First-principles data

[r2SCAN+rVV10] orthorhombic YZn₁₀Al₂ in Immm: formation energy = -0.2 eV/atom